Computed values

Ca3Cr2Si4O14 (C2/c) / hybrid DFT (HSE06) / calculated E_gap 4.3 eV
NiIr7 (Fm-3m) / PBEsol+DMFT / calculated E_gap 0.0 eV
Sc6RuTe2 (P-62m), -2.25% [1-100] uniaxial strain, lateral dimensions fixed / DFT-PBEsol / calculated E_gap 0.0 eV
InAlPAs (Cc) / r2SCAN50 / calculated E_gap 4.2 eV
CsEu2F7 (C2/m) / hybrid DFT (HSE06) / calculated E_gap 5.1 eV
Ca2GeBr6 (P-31m) / hybrid DFT (HSE06) / calculated E_gap 4.2 eV
V2RhCo (P4/mmm) / optB88-vdW / calculated E_gap 0.0 eV
La3RhAl (C2/m) / DFT (r2SCAN) / calculated E_gap 0.0 eV
AgNaMnTe2 (F222) / hybrid DFT (HSE06) / calculated E_gap 1.8 eV
Pt8ReO4(PO4)(SO4)6 (P-4) / GW (G₀W₀@HSE06) / calculated E_gap 3.2 eV
Ca4SnGeP4 (Cm) / HSEsol / calculated E_gap 0.7 eV
In3GaP3As (Amm2) / BEEF-vdW / calculated E_gap 0.0 eV
Cd3BeS4 (I-42m) / TASK / calculated E_gap 3.2 eV
Sn3SiC2 (P1), at 5 GPa / hybrid DFT (HSE06) / calculated E_gap 0.0 eV
Ca2MnS3 (C2/m) / hybrid DFT (HSE06) / calculated E_gap 2.8 eV
4H-Ag (P63/mmc), +1% uniaxial strain along [11-20] / hybrid DFT (HSE06) / calculated E_gap 0.0 eV; vs experiment: unstrained Ag (phase not stated): band gap = 0 eV (a metal, no gap)
Nd2(CN2)NCl (Cmmm) / hybrid DFT (HSE06) (remark: 4f levels left out) / calculated E_gap 2.6 eV
Cu3NiSe4 (I-42m) / hybrid DFT (HSE06) / calculated E_gap 0.0 eV
Ca3Sn2PbTe6 (C2/m), under biaxial strain of +1% in the (001) plane / DD-r2SCANH+SOC / calculated E_gap 0.2 eV
Ba3Sc4O9 (P63/m) / hybrid DFT (HSE06) / calculated E_gap 5.0 eV
PbTi2O5 (C2), on the lattice of BaTi2O5 / Hartree-Fock / calculated E_gap 11.2 eV
Fe3CoPdMn (P3m1), under 10 GPa / DFT (r2SCAN) / calculated E_gap 0.0 eV
LaAgTe2 (P21/c) / hybrid DFT (HSE06) / calculated E_gap 1.3 eV
Rb8Br5Cl3 (R-3m) / hybrid DFT (HSE06) / calculated E_gap 5.7 eV
SnCd5S2Se4 (C2/m) / DFT (LDA) / calculated E_gap 0.0 eV
C6H5O4N3 (P-1) / DD-RSH-CAM / calculated E_gap 4.8 eV
Y3AlO6 (Cmc21) / an optimally tuned hybrid with spin-orbit coupling / calculated E_gap 7.0 eV
CaMg2TeO6 (R3) / hybrid DFT (HSE06) / calculated E_gap 5.0 eV
CsNaMg2As2 (P4mm) / hybrid DFT (HSE06) / calculated E_gap 1.4 eV
AgCrVO4 (Pmma) / r2SCAN+U / calculated E_gap 0.7 eV
C17H13NO4Ti (P21) / hybrid DFT (HSE06) / calculated E_gap 3.6 eV
Cu3AsTe4 (Pmn21) / hybrid DFT (HSE06) / calculated E_gap 0.0 eV